## Bi2Te3 (P-3m1), -1% biaxial strain in the (0001) plane
PBE0 results
calculated band gap E_g: 1.74 eV
observed: unstrained Bi2Te3 (R-3m): band gap = 0.13 eV (298 K)

## Tl₂CdI₂F₂ (I4/mmm)
r2SCAN+rVV10 results
E above hull: 45 meV per atom
cohesive energy (E_coh): 2.98 eV/atom
density ρ: 7.34 g cm⁻³
SOC-corrected formation energy: -1.399 eV/atom

## In (Cmcm)
DFT (r2SCAN) results
enthalpy of formation: 0.01 eV/atom

## Na₃Au₂Br (P4/mmm)
MACE-MPA-0 (machine-learned potential) results
V/N: 23.4 Å3/atom